Computed values

| Formula | Symmetry | Case | Theory | Remark | Result | experimental value |
|---|---|---|---|---|---|---|
| magnesium gallium silicide Mg₂GaSi | P2₁/m | - | DFT (r2SCAN) | - | volume 19.2 Å³ per atom | - |
| intermetallic La₂Au | Immm | - | BEEF-vdW | - | density of states within about 0.4 eV of the Fermi level 1.653 states/eV per atom | - |
| La4RuIn | F-43m | - | DFT (r2SCAN) | - | formation energy -0.43 eV per atom | - |
| magnesium platinum silver oxide Mg₂PtAg₃O₆ | C2/m | (010)-oriented surface, 13.8 Å thin film | DFT (r2SCAN) | - | density of states within about 0.2 eV of the Fermi level 0.547 states/eV per atom | - |
| RbBe₂B₂O₄(BO₃) | Pmn2₁ | - | DFT (r2SCAN) | without LO-TO splitting | highest zone-center phonon frequency 1579 cm⁻¹ | - |
| intermetallic Zr₂AuIn₃ | R-3m | in the unit cell of Zr₂AuAl₃ | DFT (r2SCAN) | - | mean distance to the nearest neighbour 2.791 Å; mean distance from the In site to its 6 nearest neighbours 2.660 Å | - |
| barium thorium oxide Ba₂ThO₄ | Pbam | - | hybrid DFT (HSE06) | - | net magnetic moment 0.00 μB per atom | - |
| TlNpO₂(CO₃) | P6₃/mmc | - | DFT (r2SCAN) | - | nearest neighbours (C–O) 1.28 Å; nearest neighbours (Np–O) 1.82 Å; nearest neighbours (Tl–O) 3.08 Å | - |
| Sr2RhSbO6 | P21/c | N on O's site, site 4e at 0.32 0.01 0.26, in the growth that favours it most | r2SCAN with HSE06 band edges | further charges may be stable | formation energy with Fermi level at valence band top (charge 0) 3.36 eV; formation energy with Fermi level at valence band top (charge -1) 5.06 eV | - |
| strontium magnesium nickel oxide SrMg₁₄NiO₁₆ | Pmmm | - | r2SCAN+U | - | nearest neighbours (Mg–O) 1.95 Å; nearest neighbours (Ni–O) 1.96 Å; nearest neighbours (Sr–O) 2.17 Å | - |
| intermetallic Ti₂WSn | Cmcm | +1.5% [010]/[001] shear strain | DFT (r2SCAN) | - | mean distance to the nearest neighbour 2.739 Å; shortest distance from Sn to its first shell of neighbours 2.758 Å; longest distance from Sn to its first shell of neighbours 3.156 Å | - |
| lanthanum gallium oxide | Imma | - | DFT (r2SCAN) | - | energy above hull 0.0 meV/atom; cohesive energy 6.02 eV/atom; density 7.23 g/cm³ | LaGaO3 (perovskite, Pnma): density = 7.208 g/cm³ (from unit-cell volume) |
| Ti₅Si₃(0001)/Si(111) interface with N substituted for Si | - | 2D concentration of 1.95×10¹⁴ atoms per cm² | hybrid DFT (HSE06) | another sort of site lies lower; a lone dopant may differ; an idealized interface; the same calculation in r2SCAN failed its lab check | electron barrier 0.56 eV; hole barrier 0.60 eV | - |
| Rh₅Zn₂GeB₂ | P4/mbm | - | DFT (r2SCAN) | - | field gradient Vzz (Zn) 2.45 ×10²¹ V/m²; field gradient's asymmetry (Zn) 0.67; quadrupole coupling size (Zn) 7.22 MHz; highest NQR line (Zn) 2.02 MHz; field gradient Vzz (Ge) 9.29 ×10²¹ V/m²; field gradient's asymmetry (Ge) 0.00 | - |
| C₅H₆N₄O₃ | P2₁/c | - | r2SCAN+rVV10 | - | nearest neighbours (H–N) 1.02 Å; nearest neighbours (C–H) 1.08 Å; nearest neighbours (C–O) 1.23 Å; nearest neighbours (O–N) 1.26 Å; nearest neighbours (C–N) 1.31 Å | - |
| In2Ga2As3Sb | P3m1 | +0.5% biaxial strain in the (0001) plane | DFT-PBEsol | - | volume 27.1 Å³ per atom | - |
| hafnium nickel antimonide Hf₆NiSb₂ | P-62m | - | DFT (r2SCAN) | - | interband ε2 (3 eV) 14; interband ε2 (5 eV) 10 | - |
| Co4Cu3Ag3Al4 | P-1 | - | DFT-PBEsol | doubtful: the cell and its end members may not have kept one structure | energy of mixing from Co2Ag3Al2 and Co2Cu3Al2 in the C2/m structure 38.31 meV/atom | - |
| RbCaHgBr5 | C2/c | - | r2SCAN+rVV10 | - | formation energy -1.55 eV per atom | - |
| CdZnSe2 | Pmn21 | - | r2SCAN+SOC | - | undoped Seebeck coefficient (900 K) -569 μV/K | - |
| YCo2Ge2 | Cmme | Pd substituting for Co (5-fold site), 1 in 12 | r2SCAN+rVV10 | - | substitution energy -0.79 eV | - |
| MoW₅Ru₂C₂N₂ | C2 | - | DFT (LDA) | - | density of states within about 0.4 eV of the Fermi level 0.522 states/eV per atom | - |
| Ti₄PN₂S | P-6m2 | - | DFT (r2SCAN) | - | unscreened plasma energy of free electrons 3.92 eV; least unscreened plasma energy over polarisations 3.80 eV; lowest plasmon 19.34 eV; plasmonic quality −ε1/ε2 at 633 nm 0.16; sunlight absorbed by an opaque piece 42 %; daylight through a 10 nm film 25 % | - |
| Ruddlesden-Popper distrontium titanate | I4/mmm | - | revPBE+D3 | - | computed least direct gap 2.21 eV | - |
| Mg2NiO4 | Cmmm | - | DFT (LDA) | doubtful | mean electron effective mass 1.07 electron masses | - |
| Na₃Ba₂SrBiSb₂ | Amm2 | - | r2SCAN+rVV10 | - | mean Bader basin volume (Na) 11.0 Å³; mean Bader basin volume (Ba) 31.9 Å³; mean Bader basin volume (Sr) 23.6 Å³; mean Bader basin volume (Bi) 68.2 Å³; mean Bader basin volume (Sb) 59.5 Å³ | - |
| TiTa4Nb3 | Pmmm | - | DFT (r2SCAN) | - | bulk modulus 176 GPa | - |
| Na₄TeO₅ | P-1 | - | DFT (r2SCAN) | - | distance to the next valence band 0.00 eV | - |
| zinc aluminum boride ZnAl₂B₆ | P6/mmm | - | DFT (r2SCAN) | - | density of states within about 0.2 eV of the Fermi level 0.091 states/eV per atom | - |
| potassium thallium gold chloride K₂TlAuCl₆ | P-1 | - | r2SCAN+rVV10 | - | energy above hull 63 meV/atom; cohesive energy 2.94 eV/atom; density 4.10 g/cm³; formation energy with spin-orbit coupling -1.337 eV/atom | - |
| Ca₄Hf₃GeO₁₂ | P-1 | - | DFT (r2SCAN) | - | shear modulus 101 GPa; Young's modulus 254 GPa | - |
| C₇H₆N₆O₆ | P-1 | - | r2SCAN+SOC | - | r2SCAN gap with the coupling 1.90 eV | - |